r²SCAN run on NbCr₀.₂₅Ni₀.₇₅P [Pnma], randomly mixed alloy finished: average sphere-integrated spin moment magnitude per Cr atom = 1.05 μ_B
r²SCAN run on La₂MgRh₀.₂₅Ti₀.₇₅O₆ [P2₁/c], randomly mixed alloy finished: average sphere-integrated spin moment magnitude per Rh atom = 0.53 μ_B
r²SCAN run on Ir0.492Co0.508 [Fm-3m], random alloy finished: average sphere-integrated spin moment magnitude per Co atom = 2.02 μ_B, average sphere-integrated spin moment magnitude per Ir atom = 0.32 μ_B
r2SCAN+U run on Sr2V0.75Cr0.25O4 [I4/mmm], random alloy finished: average sphere-integrated spin moment magnitude per V atom = 0.51 μ_B, average sphere-integrated spin moment magnitude per Cr atom = 2.29 μ_B
r²SCAN run on Ir₀.₀₆₂Ti₀.₉₃₈O₂ [Pbca], randomly mixed alloy finished: average sphere-integrated spin moment magnitude per Ir atom = 0.44 μ_B